Computed values

With r²SCAN, we obtain for Ti3Rh2Ga3 [P-62m, no. 189] a first-neighbor distance r(Ti–Rh) of 2.58 Å and a first-neighbor distance r(Rh–Ga) of 2.72 Å.

Calculations on Sc7NCl12 [R-3, no. 148] with r²SCAN yield a first-neighbor distance r(Sc–N) of 2.22 Å and a first-neighbor distance r(Sc–Cl) of 2.52 Å.

Calculations on C30H22Cl4CuN8O4 [P-1, no. 2] with r2SCAN+rVV10 yield a first-neighbor distance r(Cu–O) of 1.97 Å.

With r2SCAN+U, we obtain for GeMoO4 [I41md, no. 109] a first-neighbor distance r(Ge–O) of 1.90 Å and a first-neighbor distance r(Mo–O) of 1.97 Å.